Simulation summary

formula; symmetry; case; functional; remark; result
monoclinic InGa3O6; Cm; hydrogen interstitial, in the growth limit that most favours this defect; r2SCAN with HSE06 band edges; The perfect crystal gains by a distortion that a defect or a carrier set off in another calculation, so it is probably unstable at 0 K, and these numbers are for the undistorted form; "E_form at the VBM (q = +1) -2.15 eV; E_form at the VBM (q = 0) 1.18 eV"
InGaBi; P21/m; -; r2SCAN+rVV10; -; "In 5s PDOS at EF (states/eV/In atom) 0.10; In 5p PDOS at EF (states/eV/In atom) 0.32; Ga 4s PDOS at EF (states/eV/Ga atom) 0.11; Ga 4p PDOS at EF (states/eV/Ga atom) 0.27; Bi 6s PDOS at EF (states/eV/Bi atom) 0.046; Bi 6p PDOS at EF (states/eV/Bi atom) 0.37"
Mn2Co2C; P4/mmm; -; r2SCAN; -; ΔHf 0.03 eV/atom
orthorhombic RbEr2Cu3S5(001) slab; Cmcm; RbCuS-terminated, with S beneath, from the bulk band edges; HSE06; 4f levels left out; surface electron affinity 1.99 eV
TaNbVW; -; (110) surface slab, thickness ≈ 11 Å, Mo substituted for the outermost Nb; r2SCAN; -; calculated electronic band gap 0.00 eV
tetragonal Be6SiC4; P-4m2; -; r2SCAN; -; ΔHf -0.24 eV/atom
Cu2BeSnTe4; I-4; -; r2SCAN + SOC; The undoped crystal's own electrons and holes change the coefficient by 10 μV/K or more up to 10¹⁸ per cm³ at 300 K, up to 10¹⁹ at 600 K and up to 10²⁰ at 900 K, and the second set's often at heavier doping and lower temperature too. Those values, of which some even have their sign reversed, hang on the gap, and on giving electrons and holes the same relaxation time. r2SCAN usually makes a gap too narrow. HSE06 gives these bands a gap of 0.57 eV; "intrinsic Seebeck coefficient at 300 K with DOS scattering -63 uV/K; intrinsic Seebeck coefficient at 600 K with DOS scattering -59 uV/K; intrinsic Seebeck coefficient at 900 K with DOS scattering -36 uV/K"
orthorhombic Ba4Ti3O10; Fmm2; titanium vacancy defect, 8c position, (x, y, z) = (0, 0.14, 0.49), growth chemical potentials minimizing the defect's E_form; r2SCAN with HSE06 band edges; further charges may be stable; formation energy for EF in the middle of the band gap 2.19 eV
BaSr3Zr4O12; Pm; electrons; r2SCAN + SOC; -; maximum power factor per unit relaxation time (PF/τ) for Seebeck magnitudes ≥ 100 μV/K at 300 K 12 ×10¹⁰ W/(m K² s)
monoclinic Pt3B; Cm; -; r2SCAN; -; bulk modulus K 242 GPa
tetragonal strontium hexafluoroarsenate; I-42d; -; r2SCAN; -; "electric field gradient (EFG) Vzz at strontium nuclei -1.73 ×10²¹ V/m²; strontium electric field gradient (EFG) asymmetry parameter 0.00; magnitude of e²qQ/h at the Sr site 12.7 MHz; highest nuclear quadrupole resonance frequency of strontium 2.12 MHz; electric field gradient (EFG) Vzz at arsenic nuclei 5.97 ×10²¹ V/m²; arsenic electric field gradient (EFG) asymmetry parameter 0.09"
orthorhombic CuMnPdO4; Imma; -; r2SCAN+U; -; "O 2p orbital occupancy per atom 5.0; band center ε_2p − E_VBM of occupied O states -4.61 eV"